First-principles data

NbMnCo$_2$ in P4/mmm; r2SCAN; cell volume V (Z = 1) 53.12 Å³
CdCl2-type NiI$_2$; rev-vdW-DF2; volume of the unit cell (hexagonal axes) 252.2 Å³; number of formula units Z 3
KTlS$_3$ in Cmc2$_1$; PBEsol; unit cell volume (20 atoms) 508.3 Å³
HfTiGe$_2$Si$_2$ in C2; PBEsol; volume of the unit cell 187.4 Å³; number of formula units Z 2; volume per atom 15.62 Å³
In$_4$GeP$_2$S in I$\bar{4}$2m; mBEEF; cell volume (Z = 2) 430.7 Å³
K$_2$Na$_2$Ba$_3$SrIr$_{12}$Ge$_{12}$ in P4mm; r2SCAN; unit-cell volume 687.4 Å³; number of formula units Z 1
TeO$_2$ in P3$_1$21; HSE06; volume of the unit cell (9 atoms) 145.3 Å³
In$_5$Bi in R32; r2SCAN; conventional cell volume (hexagonal axes) 500.0 Å³; number of formula units Z 3